Simulation summary

Formula; Space group; Functional; Result
Gd2S3-type Y2O3; -; r²SCAN; CBM effective mass 0.69 m_e
Tl2ReI2Cl4; C2/m, #12; r2SCAN+rVV10; Re-site μ_spin magnitude (incl. SOC) 1.73 μB
Zr2Nb2Pt; I4/mmm, #139; r²SCAN; "elastic constant C11 235 GPa; elastic constant C12 119 GPa; elastic constant C13 120 GPa; elastic constant C33 230 GPa; elastic constant C44 47.0 GPa; elastic constant C66 48.7 GPa"
AgSbOS; Pbcm, #57; r²SCAN; "effective mass of holes in the c direction 1.4 m_e; effective mass of holes in the b direction 3.1 m_e; a-axis hole effective mass 9.9 m_e"
RbBS2; R-3c, #167; r2SCAN+rVV10; "shear modulus μ 5.2 GPa; Young's modulus 14.2 GPa; Poisson's ratio 0.38; ρ 2.51 g cm⁻³; bulk modulus (K) 17.6 GPa; universal anisotropy index (5G_V/GR + KV/KR − 6) 2.4"
SrIrO3; C2/c, #15; r²SCAN; "ρλ product along the least favorable axis 30.2 ×10⁻¹⁶ Ω m²; current spin polarisation P -99 %"
LiAu2F8; C2/m, #12; r2SCAN+rVV10; Au-site μ_spin magnitude (incl. SOC) 0.13 μB
Fr2EuH4; I4/mmm, #139; HSE; calculated E_gap 1.84 eV